First-principles data

| Compound | Symmetry | Case | Functional | Remark | Result |
|---|---|---|---|---|---|
| monoclinic C₉H₈AgN₅O₃S₂ | P2₁ | - | r2SCAN+rVV10 | - | calculated smallest direct gap 2.86 eV |
| monoclinic BaScBS₄ | P2₁/m | - | r2SCAN meta-GGA | - | Ba 5p electron count per atom (filled states) 6.0; band center ε_5p − E_VBM of occupied Ba states -12.85 eV; Sc 3d electron count per atom (filled states) 1.5; B 2p electron count per atom (filled states) 2.3; S 3p electron count per atom (filled states) 4.8; band center ε_3p − E_VBM of occupied S states -2.74 eV |
| TaFe2Pd8 | C2/m | - | r2SCAN+SOC | - | theoretical maximum energy product 59 kJ/m³; net spin magnetization 0.55 T |
| triclinic BaSr₃Bi₄O₁₂ | P1 | - | r2SCAN meta-GGA | - | minimum Bi–O interatomic distance 2.12 angstrom; minimum Sr–O interatomic distance 2.51 angstrom; minimum Ba–O interatomic distance 2.65 angstrom |
| monoclinic CuMgGe₂O₆ | C2/c | - | r2SCAN meta-GGA | - | minimum Ge–O interatomic distance 1.70 angstrom; minimum Cu–O interatomic distance 1.95 angstrom; minimum Mg–O interatomic distance 1.99 angstrom |
| triclinic C₁₁H₁₃FN₂O₅ | P1̄ | - | HSE06 hybrid DFT | - | calculated VBM–CBM gap 4.4 eV |
| triclinic C₁₀H₁₂ClF₆N₄OPPtS | P1̄ | - | r2SCAN+rVV10 | - | formation energy per atom -0.7 eV per atom |
| glassy 61.4SiO₂–32.8SrO–5.8Y₂O₃ (mol%) | - | - | HSE06 hybrid DFT | a learned potential made the glass | calculated E_g (with band tails) 5.441 eV |
| orthorhombic HfTe₃Se | Ama2 | - | PET-OMAD-S (machine-learned potential) | - | V/N 29 Å^3/atom |
| orthorhombic MnGaSe₃ | Pnma | (102) surface plane, Se termination above Se | r2SCAN meta-GGA | - | site-projected magnetic moment of the outermost Mn atoms 3.91 μB |
| Ca2PtAl3 | R-3m | - | r2SCAN meta-GGA | - | spectral extent of optical hyperbolicity 0.00 eV; average interband ε₂ between 800 and 2500 nm 37 |
| monoclinic ZnWO₄ | P2₁/c | (111̄) surface plane, 2 O termination above O | r2SCAN meta-GGA | - | surface energy γ 0.4 J m-2 |